Calculated properties

r²SCAN+rVV10 with HSE06 band edges run on MoSeS (P-6m2, #187), vacancy on the Mo sublattice, site 1d at 1/3 2/3 0.5, in the growth that favours it most finished: formation energy E_f of the defect with charge +2 for a Fermi level at the top of the valence band = 3.87 eV, formation energy E_f of the defect with charge +1 for a Fermi level at the top of the valence band = 3.29 eV, formation energy E_f of the defect with charge 0 for a Fermi level at the top of the valence band = 3.58 eV, formation energy E_f of the defect with charge -1 for a Fermi level at the top of the valence band = 4.37 eV, formation energy E_f of the defect with charge -2 for a Fermi level at the top of the valence band = 5.53 eV
r²SCAN with HSE06 band edges run on BaSr2AlO4F (I4/mcm), Al vacancy, in the growth that favours it most finished: formation energy E_f of the defect with charge -3 for a Fermi level at the top of the valence band = 9.64 eV
r²SCAN+rVV10 with HSE06 band edges run on Sb4P6Se18 (P21/c, #14), F replacing Se, site 4e at 0.16 0.65 0.11, in the growth that favours it most finished: formation energy E_f of the defect with charge +1 for a Fermi level at the top of the valence band = -0.32 eV, formation energy E_f of the defect with charge -1 for a Fermi level at the top of the valence band = 2.13 eV
r²SCAN+rVV10 with HSE06 band edges run on HgCdTe2 (Pmn21), La on Hg's site, in the growth that favours it most finished: formation energy E_f of the defect with charge +1 for a Fermi level at the top of the valence band = 0.53 eV, formation energy E_f of the defect with charge 0 for a Fermi level at the top of the valence band = 1.25 eV, formation energy E_f of the defect with charge -1 for a Fermi level at the top of the valence band = 2.65 eV
r²SCAN with HSE06 band edges run on tetragonal Al2S3, Cl replacing S, site 16h at 0 0.01 0.08, in the growth that favours it most finished: formation energy E_f of the defect with charge +1 for a Fermi level at the top of the valence band = -1.65 eV, formation energy E_f of the defect with charge 0 for a Fermi level at the top of the valence band = 0.89 eV, formation energy E_f of the defect with charge -1 for a Fermi level at the top of the valence band = 3.87 eV
r²SCAN+rVV10 with HSE06 band edges run on AgGaTe2 (I-42d), interstitial Ga, in the growth that favours it most finished: formation energy E_f of the defect with charge +1 for a Fermi level at the top of the valence band = 1.14 eV, formation energy E_f of the defect with charge 0 for a Fermi level at the top of the valence band = 2.37 eV, formation energy E_f of the defect with charge -1 for a Fermi level at the top of the valence band = 3.85 eV
r²SCAN with HSE06 band edges run on Be3ZnRbF9 (P-6c2, #188), O replacing F, site 6k at 0.42 0.28 0.25, in the growth that favours it most finished: formation energy E_f of the defect with charge +1 for a Fermi level at the top of the valence band = 1.04 eV, formation energy E_f of the defect with charge 0 for a Fermi level at the top of the valence band = 1.94 eV, formation energy E_f of the defect with charge -1 for a Fermi level at the top of the valence band = 6.31 eV
r²SCAN+rVV10 with HSE06 band edges run on GaMgAgSe3 (Cm, #8), Sr replacing Ag, in the growth that favours it most finished: formation energy E_f of the defect with charge +1 for a Fermi level at the top of the valence band = 0.99 eV, formation energy E_f of the defect with charge 0 for a Fermi level at the top of the valence band = 2.25 eV, formation energy E_f of the defect with charge -1 for a Fermi level at the top of the valence band = 4.07 eV
r²SCAN+rVV10 with HSE06 band edges run on TiHf2S6 (C2/m, #12), Al replacing Hf, in the growth that favours it most finished: formation energy E_f of the defect with charge +1 for a Fermi level at the top of the valence band = 1.17 eV, formation energy E_f of the defect with charge -1 for a Fermi level at the top of the valence band = 1.39 eV
r²SCAN with HSE06 band edges run on Mo3Mg2O8 (P63mc, #186), Li replacing Mg, site 2b at 1/3 2/3 0, in the growth that favours it most (remark: further charges may be stable) finished: formation energy E_f of the defect with charge 0 for a Fermi level at the top of the valence band = 0.91 eV, formation energy E_f of the defect with charge -1 for a Fermi level at the top of the valence band = 1.97 eV
r²SCAN with HSE06 band edges run on VLaO4 (P21/c, #14), vacancy on the vanadium sublattice, in the growth that favours it most finished: formation energy E_f of the defect with charge -3 for a Fermi level at the top of the valence band = 13.20 eV, formation energy E_f of the defect with charge -4 for a Fermi level at the top of the valence band = 17.26 eV, formation energy E_f of the defect with charge -5 for a Fermi level at the top of the valence band = 20.08 eV
r²SCAN with HSE06 band edges run on InMg2SbN4 (Pmn21, #31), vacancy on the In sublattice, in equilibrium with the phases into which the crystal would decompose finished: formation energy E_f of the defect with charge +3 for a Fermi level at the top of the valence band = 2.33 eV, formation energy E_f of the defect with charge +2 for a Fermi level at the top of the valence band = 2.62 eV, formation energy E_f of the defect with charge +1 for a Fermi level at the top of the valence band = 3.40 eV, formation energy E_f of the defect with charge -1 for a Fermi level at the top of the valence band = 6.61 eV, formation energy E_f of the defect with charge -2 for a Fermi level at the top of the valence band = 9.64 eV, formation energy E_f of the defect with charge -3 for a Fermi level at the top of the valence band = 11.95 eV
r²SCAN with HSE06 band edges run on Zn2CdS3 (Cc, #9), vacancy on the Cd sublattice, in the growth that favours it most finished: formation energy E_f of the defect with charge +4 for a Fermi level at the top of the valence band = 1.71 eV, formation energy E_f of the defect with charge +2 for a Fermi level at the top of the valence band = 1.55 eV, formation energy E_f of the defect with charge +1 for a Fermi level at the top of the valence band = 2.85 eV, formation energy E_f of the defect with charge 0 for a Fermi level at the top of the valence band = 2.63 eV, formation energy E_f of the defect with charge -1 for a Fermi level at the top of the valence band = 3.22 eV, formation energy E_f of the defect with charge -2 for a Fermi level at the top of the valence band = 4.48 eV
r²SCAN+rVV10 with HSE06 band edges run on KAgHfTe2Se (P21/m), Hf vacancy, in the growth that favours it most (remark: further charges may be stable) finished: formation energy E_f of the defect with charge 0 for a Fermi level at the top of the valence band = 1.75 eV, formation energy E_f of the defect with charge -2 for a Fermi level at the top of the valence band = 2.26 eV, formation energy E_f of the defect with charge -3 for a Fermi level at the top of the valence band = 2.48 eV, formation energy E_f of the defect with charge -4 for a Fermi level at the top of the valence band = 3.19 eV
r²SCAN+rVV10 with HSE06 band edges run on Al2Sr5Sb6 (Pnma, #62), vacancy on the Al sublattice, site 4c at 0.31 0.25 0.8, in the growth that favours it most finished: formation energy E_f of the defect with charge -3 for a Fermi level at the top of the valence band = 3.25 eV
r²SCAN with HSE06 band edges run on HP2-SiS2 (P21/c), As on Si's site, site 4e at 0.2 0.13 0.66, in the growth that favours it most finished: formation energy E_f of the defect with charge +1 for a Fermi level at the top of the valence band = -0.60 eV, formation energy E_f of the defect with charge 0 for a Fermi level at the top of the valence band = 1.08 eV, formation energy E_f of the defect with charge -1 for a Fermi level at the top of the valence band = 3.22 eV
r²SCAN with HSE06 band edges run on Cu2BiLaO2Se2 (P4mm, #99), vacancy on the Cu sublattice, in the growth that favours it most finished: formation energy E_f of the defect with charge 0 for a Fermi level at the top of the valence band = 0.64 eV, formation energy E_f of the defect with charge -1 for a Fermi level at the top of the valence band = 0.65 eV
r²SCAN with HSE06 band edges run on BiLaBa2O6 (C2/m, #12), Sn replacing Bi, in the growth that favours it most finished: formation energy E_f of the defect with charge +1 for a Fermi level at the top of the valence band = 0.43 eV, formation energy E_f of the defect with charge 0 for a Fermi level at the top of the valence band = 1.33 eV, formation energy E_f of the defect with charge -1 for a Fermi level at the top of the valence band = 2.45 eV
r²SCAN with HSE06 band edges run on KCa4B3O9 (Ama2, #40), La replacing Ca, site 4a at 0 0 0.47, in the growth that favours it most (remark: further charges may be stable) finished: formation energy E_f of the defect with charge +1 for a Fermi level at the top of the valence band = -3.95 eV
r²SCAN with HSE06 band edges run on scheelite-type VYO4 (I41/a, #88), O self-interstitial, in the growth that favours it most finished: formation energy E_f of the defect with charge +2 for a Fermi level at the top of the valence band = 1.21 eV, formation energy E_f of the defect with charge +1 for a Fermi level at the top of the valence band = 1.82 eV, formation energy E_f of the defect with charge 0 for a Fermi level at the top of the valence band = 2.94 eV, formation energy E_f of the defect with charge -1 for a Fermi level at the top of the valence band = 5.91 eV, formation energy E_f of the defect with charge -2 for a Fermi level at the top of the valence band = 8.48 eV
r²SCAN with HSE06 band edges run on ordered Mg0.25Zn0.75Se (P-43m, #215), Al replacing Mg, in the growth that favours it most finished: formation energy E_f of the defect with charge +1 for a Fermi level at the top of the valence band = -1.83 eV, formation energy E_f of the defect with charge 0 for a Fermi level at the top of the valence band = 0.77 eV
r²SCAN with HSE06 band edges run on GeSi2O6 (C2/c, #15), F replacing O, site 8f at 0.11 0.12 0.55, in the growth that favours it most finished: formation energy E_f of the defect with charge +1 for a Fermi level at the top of the valence band = -2.12 eV, formation energy E_f of the defect with charge 0 for a Fermi level at the top of the valence band = 1.82 eV, formation energy E_f of the defect with charge -1 for a Fermi level at the top of the valence band = 6.23 eV
r²SCAN with HSE06 band edges run on Al4SiO8 (C2/m, #12), Ti replacing Al, site 4i at 0.24 0 0.64, in the growth that favours it most finished: formation energy E_f of the defect with charge +1 for a Fermi level at the top of the valence band = -2.74 eV, formation energy E_f of the defect with charge -1 for a Fermi level at the top of the valence band = 6.88 eV
r²SCAN with HSE06 band edges run on sinoite (Si2ON2), vacancy on the O sublattice, in the growth that favours it most (remark: further charges may be stable) finished: formation energy E_f of the defect with charge +2 for a Fermi level at the top of the valence band = -1.34 eV, formation energy E_f of the defect with charge +1 for a Fermi level at the top of the valence band = 0.20 eV, formation energy E_f of the defect with charge 0 for a Fermi level at the top of the valence band = 1.29 eV, formation energy E_f of the defect with charge -1 for a Fermi level at the top of the valence band = 7.00 eV, formation energy E_f of the defect with charge -2 for a Fermi level at the top of the valence band = 13.45 eV, formation energy E_f of the defect with charge -3 for a Fermi level at the top of the valence band = 20.19 eV
r²SCAN with HSE06 band edges run on YZn3N3 (P63/mmc), Zr on Y's site, in equilibrium with the phases into which the crystal would decompose finished: formation energy E_f of the defect with charge +1 for a Fermi level at the top of the valence band = -0.59 eV, formation energy E_f of the defect with charge 0 for a Fermi level at the top of the valence band = 1.25 eV
r²SCAN with HSE06 band edges run on TiZnF6 (R-3, #148), S replacing F, in the growth that favours it most (remark: further charges may be stable) finished: formation energy E_f of the defect with charge +3 for a Fermi level at the top of the valence band = -7.09 eV, formation energy E_f of the defect with charge +2 for a Fermi level at the top of the valence band = -3.58 eV, formation energy E_f of the defect with charge +1 for a Fermi level at the top of the valence band = -1.15 eV, formation energy E_f of the defect with charge 0 for a Fermi level at the top of the valence band = 2.31 eV, formation energy E_f of the defect with charge -1 for a Fermi level at the top of the valence band = 6.97 eV
r²SCAN+rVV10 with HSE06 band edges run on ordered SrSe0.2S0.8 (C2/m, #12), Sr self-interstitial, in the growth that favours it most (remark: further charges may be stable) finished: formation energy E_f of the defect with charge +2 for a Fermi level at the top of the valence band = -1.30 eV, formation energy E_f of the defect with charge 0 for a Fermi level at the top of the valence band = 4.78 eV
r²SCAN+rVV10 with HSE06 band edges run on In2Bi4S9 (P-3c1, #165), Bi self-interstitial, in the growth that favours it most (remark: further charges may be stable) finished: formation energy E_f of the defect with charge +3 for a Fermi level at the top of the valence band = -2.09 eV, formation energy E_f of the defect with charge +1 for a Fermi level at the top of the valence band = 0.01 eV
r²SCAN+rVV10 with HSE06 band edges run on SiSeS (Cmmm, #65), Al replacing Si, in the growth that favours it most (remark: further charges may be stable) finished: formation energy E_f of the defect with charge 0 for a Fermi level at the top of the valence band = 0.73 eV, formation energy E_f of the defect with charge -1 for a Fermi level at the top of the valence band = 1.82 eV
r²SCAN with HSE06 band edges run on SnTiO4 (I41md, #109), Ti-on-Sn antisite defect, in the growth that favours it most (remark: further charges may be stable) finished: formation energy E_f of the defect with charge 0 for a Fermi level at the top of the valence band = -0.09 eV
r²SCAN with HSE06 band edges run on Zr7Cu4S16 (R3m, #160), H interstitial, in the growth that favours it most finished: formation energy E_f of the defect with charge +1 for a Fermi level at the top of the valence band = -0.07 eV, formation energy E_f of the defect with charge 0 for a Fermi level at the top of the valence band = 1.01 eV, formation energy E_f of the defect with charge -1 for a Fermi level at the top of the valence band = 2.69 eV
r²SCAN with HSE06 band edges run on TaLaBa2O6 (C2/m, #12), Ti replacing Ta, in the growth that favours it most finished: formation energy E_f of the defect with charge -2 for a Fermi level at the top of the valence band = 7.68 eV